rhombohedral K4PaSe8U3 in R-3m, No. 166 by r2SCAN+rVV10 => magnetic polarization J 0.27 T, spin polarization at the Fermi level 100 %
tetragonal IrPdTi6 in I4/mmm, No. 139 by r2SCAN => heat of formation -0.4 eV atom⁻¹
orthorhombic MgSc2Zn5 in Amm2, No. 38 by r2SCAN => reflectance at 450 nm 52 %, reflectance at 550 nm 54 %, reflectance at 633 nm 60 %, reflectance at 650 nm 61 %
tetragonal NiTi8 in I4/mmm, No. 139 by r2SCAN+rVV10 => atomic volume 16 Å^3/atom
CoPd5 in Cmmm by r2SCAN => magnetic polarization J 0.53 T, spin polarization at the Fermi level -53 %
tetragonal Au4Ba2GaIn2 in I4/mmm, No. 139 by r2SCAN => real part of the dielectric function at 633 nm -8.2, imaginary dielectric function ε2(633 nm) 11
trigonal Ga6NNb10 in P-31m, No. 162 by r2SCAN => σ_abs/V for a small spherical nanoparticle in water at λ = 400–700 nm 13 μm²/μm³, σ_abs/V for a small spherical nanoparticle in water at λ = 700–1350 nm 4.0 μm²/μm³
orthorhombic Ge2NiSi2Zr3 in Pmm2, No. 25, P = 20 GPa by BEEF-vdW => atomic volume 15 Å^3/atom
Y2SSe2 in Immm by LDA (VWN) => theoretical smallest valence-to-conduction band gap at the same k-point 1.423 eV
W2Ru5Ni in Amm2, -1% biaxial strain in the (001) plane by PET-MAD-S 1.6 (machine-learned potential) => E(ε) − E(0) 4.198 meV atom⁻¹, mean in-plane stress σ∥ (positive = tensile) -5.054 GPa
HfO2-Ta2O5 glass (32.5 mol% Ta2O5, balance HfO2) by r2SCAN (remark: a learned potential made the glass) => low-frequency dielectric constant 19.097
monoclinic Ca3NiZn3 in C2/m, No. 12 by r2SCAN => stiffness matrix element C44 24.4 GPa, stiffness matrix element C55 16.9 GPa, stiffness matrix element C66 19.1 GPa, stiffness matrix element C15 -0.5 GPa, stiffness matrix element C25 5.5 GPa, stiffness matrix element C35 -3.9 GPa
tetragonal BiCr2Pd9 in P4/mmm, No. 123 by r2SCAN => shortest Cr–Pd bond length 2.72 Å, dNN(Pd–Pd) 2.74 Å, shortest Pd–Bi bond length 2.81 Å
triclinic Ba7O32Sr8Y in P1, No. 1 by r2SCAN => bulk modulus 76 GPa
orthorhombic Nb2Ru5V in Pbam, No. 55 by r2SCAN => ρλ along the worst axis 30.0 ×10⁻¹⁶ Ω m²
tetragonal BaCuLaO6Ru in I-4, No. 82 by r2SCAN+U => mean atoms-in-molecules (AIM) basin volume for Ba 20.3 Å³, mean atoms-in-molecules (AIM) basin volume for La 18.1 Å³, mean atoms-in-molecules (AIM) basin volume for Cu 8.8 Å³, mean atoms-in-molecules (AIM) basin volume for Ru 9.7 Å³, mean atoms-in-molecules (AIM) basin volume for O 11.7 Å³